rhombohedral Ta2BP (space group R-3m) / GGA-PBEsol / volume of the unit cell (hexagonal axes, Z = 3): 166.3 Å³
rhombohedral Sr2SeTe (space group R-3m) / MACE-MPA-0+D3(BJ) (machine-learned potential) / conventional cell volume (hexagonal axes): 396.0 Å³ / number of formula units Z: 3
tetragonal KNaO (space group P4/nmm) / r2SCAN+rVV10 / conventional cell volume: 95.46 Å³ / number of atoms in the cell: 6 / volume per atom: 15.91 Å³
ZrW3Se7Te (space group P3m1) / HSE06+D3(BJ) / volume of the conventional unit cell: 245.6 Å³ / number of atoms in the cell: 12
monoclinic TaWMo2 (space group C2/m) / EAM (force field) / cell volume: 129.6 Å³ / number of formula units Z: 2
trigonal ScAlN2 (space group P3m1) / rSCAN / volume of the unit cell: 49.34 Å³ / number of formula units Z: 1
trigonal BeHg2SSe2 (space group P3m1) / GGA-PBEsol / cell volume: 115.4 Å³ / number of formula units Z: 1
monoclinic Cu2Ga2Se2TeS (space group C2) / HSE / volume of the unit cell: 361.1 Å³ / number of formula units Z: 2
CaCo7F16 (space group I422) / r2SCAN+U / unit cell volume: 517.0 Å³ / number of atoms in the cell: 48
cubic Sc3InO (space group Pm-3m) / r²SCAN / conventional cell volume: 87.72 Å³ / number of atoms in the cell: 5
AuGaTe2 (space group Ibam) / rev-vdW-DF2 / cell volume V: 454.7 Å³ / number of atoms in the cell: 16
monoclinic NbWSe4 (space group Cm) / rev-vdW-DF2 / conventional cell volume: 252.1 Å³ / number of formula units Z: 2
rhombohedral MgCdS2 (space group R-3m) / r2SCAN+D3(BJ) / conventional cell volume (hexagonal axes): 283.7 Å³ / number of formula units Z: 3
monoclinic NiIrB (space group P21/m) / r²SCAN / cell volume V: 64.20 Å³ / number of atoms in the cell: 6 / volume per atom: 10.70 Å³
orthorhombic In3Ga2P3Sb2 (space group Imm2) / SevenNet-0 (machine-learned potential) / unit-cell volume: 550.3 Å³ / number of atoms in the cell: 20
tetragonal BaYBi (space group I4/mmm) / PET-OMAD-S (machine-learned potential) / volume of the conventional unit cell: 435.1 Å³ / number of atoms in the cell: 12
cubic plumbous fluoride (space group Fm-3m) / rMS-RPBEl / conventional cell volume: 218.0 Å³ / number of atoms in the cell: 12
hexagonal TiNi3SiGe (space group P-6m2) / r²SCAN / conventional cell volume: 74.64 Å³ / number of atoms in the cell: 6
tetragonal Pd4Co5 (space group I4/mmm) / GGA-PBEsol / cell volume V: 223.5 Å³ / number of atoms in the cell: 18
monoclinic MgZn5O6 (space group Cm) / MACE-MPA-0 (machine-learned potential) / unit cell volume: 296.8 Å³ / number of atoms in the cell: 24
monoclinic ZrTi3O8 (space group P2) / MACE-MPA-0 (machine-learned potential) / unit-cell volume: 133.8 Å³ / number of formula units Z: 1
trigonal ScLuO3 (space group P3m1) / PET-OMat-S (machine-learned potential) / conventional cell volume: 60.02 Å³ / number of formula units Z: 1
cubic Li12Mg3Si4 (space group I-43d) / r²SCAN / unit cell volume (Z = 4): 1216 Å³
rhombohedral Cs2Rb2KCuSb2 (space group R-3m) / GGA-PBEsol / cell volume V (hexagonal axes): 949.3 Å³ / number of atoms in the cell: 24